Fm-3m Al(111) on Fd-3m YNi2(111) by r2SCAN+rVV10 -> work of separation 3.34 J/m², shortest distance across 2.36 Å, contact potential 0.484 eV
strontium(0001) on neodymium oxide (0001) by r2SCAN+rVV10 (remark: this method failed a lab check: work of separation) -> work of separation 0.72 J/m²
AuSn4(110) on AlGaAs2(100) [zincblende (110)] by r2SCAN+rVV10 (remark: this method failed a lab check: work of separation) -> work of separation 0.90 J/m²
Ge4As2Te7(0001) on gallium arsenide (110), coincidence cell 3 by r2SCAN+rVV10 -> work of separation 0.235 J/m², shortest distance across 3.56 Å
Ba4Sb2O(101) on barium telluride (100) by r2SCAN+rVV10 -> work of separation 0.539 J/m², shortest distance across 3.38 Å, interface dipole -0.738 eV
Pnma LaYO3(110) on P63/mmc InGaO3(0001) by r2SCAN+rVV10 -> work of separation 3.02 J/m², shortest distance across 1.82 Å, interface dipole -2.16 eV
tin dioxide (110) on zinc oxide (10-10) by r2SCAN+rVV10 -> work of separation 1.20 J/m², shortest distance across 1.91 Å, interface dipole 0.636 eV
hexagonal carbon(0001) on calcium fluoride (111) by r2SCAN+rVV10 (remark: this method failed a lab check: work of separation) -> work of separation 0.265 J/m²